Computed values

When Pd4Os3 [C2/m, #12] is calculated with DFT-LDA, the density of states within about 0.2 eV of the Fermi level is 1.029 states/eV per atom. We ran r²SCAN+D3(BJ) on ordered SbGaS0.5Se2.5 [P-3m1, #164] (+0.5% uniaxial deformation along [11-20]) and found that its density of states within about 0.2 eV of the Fermi level is 0.137 states/eV per atom, its energy relative to the unstrained cell is 0.146 meV/atom and its uniaxial stress, positive in tension is 0.408 GPa. We ran rVV10 on AsSb2Se4 [R-3m] and found that its density of states within about 0.2 eV of the Fermi level is 0.464 states/eV per atom. When φ-In2Ag (-3% (001) biaxial strain, out-of-plane dimension fixed) is calculated with hybrid DFT (HSE06), the density of states within about 0.2 eV of the Fermi level is 0.320 states/eV per atom and the mean in-plane stress, positive in tension is -4.525 GPa. When Pd3Se2 [R32, #155] (at 2.5 gigapascals) is calculated with PBEsol+SOC, the density of states within about 0.2 eV of the Fermi level is 0.360 states/eV per atom. We ran HSE03 on Al3Ru2 [I4/mmm, #139] and found that its density of states within about 0.2 eV of the Fermi level is 0.201 states/eV per atom. When Au5Cu3 [P4/mmm] is calculated with DFT (r2SCAN), the density of states within about 0.2 eV of the Fermi level is 0.287 states/eV per atom. When CdLiAgO2 [P3m1, #156] is calculated with r²SCAN+D4, the density of states within about 0.2 eV of the Fermi level is 0.393 states/eV per atom. When Ti3TaC2Si2 [Pmm2, #25] is calculated with HISS, the density of states within about 0.2 eV of the Fermi level is 0.309 states/eV per atom. When ZrPd2P2 [P-3m1] is calculated with MS-B86bl, the density of states within about 0.2 eV of the Fermi level is 0.618 states/eV per atom. When the RuY2F2 (100) surface [I4/mmm, #139] (film 5.2 angstroms in thickness) is calculated with vdW-DF-C09, the density of states within about 0.2 eV of the Fermi level is 0.842 states/eV per atom. We ran BLYP on Co3Si [Fm-3m, #225] and found that its density of states within about 0.2 eV of the Fermi level is 1.295 states/eV per atom, its mean Fermi velocity is 2.043 10⁵ m/s, its spin polarisation near the Fermi level is -67.47 % and its largest spin moment on one atom is 1.406 μB. We ran HSE12s+SOC on the (001) surface of Nb (columbium) [Cccm, #66] (film 14.4 angstroms in thickness) and found that its density of states within about 0.2 eV of the Fermi level is 1.011 states/eV per atom. We ran vdW-DF-C09 on the (10-11) surface of Co2CuSn4 [R-3m] (10.5 Å film) and found that its density of states within about 0.2 eV of the Fermi level is 0.847 states/eV per atom. When Co2Pu [Fd-3m, #227] is calculated with DFT (PBEsol) (remark: doubtful), the density of states within about 0.2 eV of the Fermi level is 2.327 states/eV per atom, the spin polarisation near the Fermi level is 73.64 % and the largest spin moment on one atom is 4.479 μB. We ran OFR2 on ScCu4In [F-43m] (+1.6% uniaxial strain along [001]) and found that its density of states within about 0.2 eV of the Fermi level is 0.107 states/eV per atom, its energy relative to the unstrained cell is 1.383 meV/atom and its uniaxial stress, positive in tension is 2.286 GPa. When PdLaSi [P6_3/mmc, #194] is calculated with DFT (PBEsol), the density of states within about 0.2 eV of the Fermi level is 0.919 states/eV per atom, the shear modulus (Hill average) is 31.24 GPa, the Young's modulus (Hill average) is 84.82 GPa, the elastic constant C11 is 162.9 GPa, the elastic constant C12 is 101.5 GPa and the elastic constant C13 is 69.83 GPa. When AgNiTi4 [P4/mmm, #123] (constrained to the Ti4NiCu lattice) is calculated with hybrid DFT (HSE06), the density of states within about 0.2 eV of the Fermi level is 0.447 states/eV per atom. We ran TASK on Ga2Co3Ni3 [Pmmm, #47] (+3.6% (001) biaxial strain, out-of-plane dimension fixed) and found that its density of states within about 0.2 eV of the Fermi level is 0.908 states/eV per atom, its spin polarisation near the Fermi level is -59.47 % and its largest spin moment on one atom is 1.911 μB. When a thin film exposing the (001) face of Au3Pd4 (t_film ≈ 10 Å, surface ∥ parent {110}_cubic) is calculated with DFT (r2SCAN), the density of states within about 0.2 eV of the Fermi level is 1.036 states/eV per atom. We ran hybrid DFT (HSE06) on Y3C2 [R-3m, #166] (constrained to the Y3O2 lattice) and found that its density of states within about 0.2 eV of the Fermi level is 0.301 states/eV per atom. We ran SOGGA on PtRhRuW [Pmmm, #47] and found that its density of states within about 0.2 eV of the Fermi level is 0.790 states/eV per atom and its mean Fermi velocity is 3.848 10⁵ m/s. When NiFe2Mn [I4/mmm, #139] is calculated with OFR2 (remark: doubtful), the density of states within about 0.2 eV of the Fermi level is 0.840 states/eV per atom, the mean Fermi velocity is 2.772 10⁵ m/s, the spin polarisation near the Fermi level is -37.38 % and the largest spin moment on one atom is 2.653 μB. When Ag4TiY [Cmmm, #65] is calculated with HSE12s (remark: doubtful: the cells may be in different spin or electronic states, so their differences needn't come from the stated change), the density of states within about 0.2 eV of the Fermi level is 0.324 states/eV per atom, the spin polarisation near the Fermi level is -5.39 % and the largest spin moment on one atom is 1.151 μB. When the YGeBi (001) surface [Cmcm, #63] (film 10.4 angstroms in thickness) is calculated with hybrid DFT (HSE06), the density of states within about 0.2 eV of the Fermi level is 0.366 states/eV per atom. We ran DFT-LDA on Zn2Pt3Mo [P4/mmm, #123] and found that its density of states within about 0.2 eV of the Fermi level is 0.460 states/eV per atom. When Co2STe [P-4m2] is calculated with hybrid DFT (HSE06), the density of states within about 0.2 eV of the Fermi level is 0.435 states/eV per atom and the mean Fermi velocity is 2.730 10⁵ m/s. When Ru2Sc3Al [P4/mmm, #123] (constrained to the MgSc3Ru2 lattice) is calculated with DFT (PBEsol), the density of states within about 0.2 eV of the Fermi level is 0.528 states/eV per atom, the Drude plasma energy (mean over directions) is 5.083 eV, the Drude plasma energy (in the basal plane) is 5.186 eV, the Drude plasma energy (along c) is 4.871 eV, the resistivity times mean free path, ρλ (mean over directions) is 11.53 10⁻¹⁶ Ω m² and the resistivity times mean free path, ρλ (in the basal plane) is 11.04 10⁻¹⁶ Ω m². We ran r²SCAN+SOC on ZnAg2BaSb [Imm2, #44] and found that its density of states within about 0.2 eV of the Fermi level is 0.288 states/eV per atom. We ran HSE12s on BaNi3Li2 [P6/mmm] (on the lattice of BaNi3Zn2) and found that its density of states within about 0.2 eV of the Fermi level is 0.421 states/eV per atom, its spin polarisation near the Fermi level is -9.50 % and its largest spin moment on one atom is 1.000 μB. When PbGe3 [P-4m2, #115] is calculated with WC, the density of states within about 0.2 eV of the Fermi level is 0.121 states/eV per atom. We ran DFT-LDA on Ti2NbS2Se4 [P3m1, #156] and found that its density of states within about 0.2 eV of the Fermi level is 0.518 states/eV per atom.